When tetragonal ZnBeO2 (I-42d) is calculated with r2SCAN meta-GGA, the largest component of the Pockels tensor is 1.35 pm/V, the largest EO figure of merit n³r is 9.12 pm/V and the maximum electro-optic figure of merit n³r/ε (ε along the field) is 1.08 pm/V.
We ran r2SCAN meta-GGA on orthorhombic SrMgAl (Imm2) and found that its V_zz(Mg) is 1.91 ×10²¹ V/m², its EFG asymmetry (Mg) is 0.15, its absolute value of eQV_zz/h at the magnesium nucleus is 9.18 MHz, its highest zero-field quadrupole resonance frequency of the Mg nuclei is 2.74 MHz, its V_zz(Al) is 0.97 ×10²¹ V/m² and its EFG asymmetry (Al) is 0.38.